compound & symmetry & method & remark & total magnetic moment per formula unit [μB] \\
\hline
sodium vanadium oxide (NaV$_4$O$_8$) & I$\bar{4}$ & r2SCAN+U & - & 5.00 \\
AgNi6Au & P4/mmm & DFT (PBEsol) & another spin order may be lower & 2.90 \\
calcium manganese iridium oxide (CaMnIrO$_4$) & P2/m & AM05 & another spin order may be lower & 4.00 \\
strontium ruthenium lead oxide (SrRuPb$_2$O$_6$) & R$\bar{3}$ & AM05+SOC & another spin order may be lower & 1.41 \\